Calculated properties

## C4H4N8O2 (P21/c), -1.2% uniaxial strain along [001]
rVV10 results
electron effective mass: 4.35 m_e

## trigonal RbMgInBr6 (P312)
PBEsol+D3(BJ) results
electron effective mass: 0.52 m_e

## hexagonal Cs2Pt (P63/mmc)
r2SCAN results
electron effective mass: 0.54 m_e

## monoclinic KCr3O5 (C2/m)
r2SCAN+U results
electron effective mass: 5.40 m_e